First-principles data

| formula | space group | theory | entropy at 298.15 K [J/(mol K)] | experiment |
|---|---|---|---|---|
| hexagonal HfB₂ | - | DFT-PBEsol | 41.79 | standard entropy = 10.2 cal/(mol K) (298 K) |
| calcium arsenide (Ca₂As) | I4/mmm | DFT-PBEsol | 110.04 | - |
| potassium yttrium sulfide (KYS₂) | R3̄m | PET-OMAD-S (machine-learned potential) | 128.52 | - |
| theta-Al₂Cu | - | PET-OMAD-S (machine-learned potential) | 87.72 | - |
| Sc-Au compound ScAu₂ | I4/mmm | DFT-PBEsol | 121.47 | - |
| InGaN2 | R-3m | PET-OMAD-S (machine-learned potential) | 91.24 | - |
| potassium niobium sulfide (KNbS₂) | P6₃/mmc | DFT-PBEsol | 103.76 | - |
| wurtzite BeTe | P63mc | DFT-PBEsol | 53.00 | - |
| Cu-Ir compound CuIr | P6̄m2 | PET-OMAD-S (machine-learned potential) | 71.32 | - |
| Nb-Rh compound NbRh | P4/mmm | DFT-PBEsol | 69.22 | - |
| calcium zinc phosphide (CaZn₂P₂) | P3̄m1 | DFT-PBEsol | 148.30 | - |
| molybdenum boride (MoB₂) | P6₃/mmc | PET-OMAD-S (machine-learned potential) | 36.63 | - |
| SiGe | P-6m2 | DFT-PBEsol | 51.78 | - |
| indium aluminum nitride (InAlN₂) | R3̄m | PET-OMAD-S (machine-learned potential) | 69.80 | - |
| KBiS2 | R-3m | PET-OMAD-S (machine-learned potential) | 152.96 | - |
| Lu-Au compound LuAu₂ | I4/mmm | PET-OMAD-S (machine-learned potential) | 146.70 | - |